Simulation summary

[DFT-HSE06] Bi2O2Se3Sr2 (C2/m), under biaxial strain of +3% in the (001) plane: longest distance from Sr to its first shell of neighbours = 2.499 Å, strain normal to the (001) plane = -1.675 %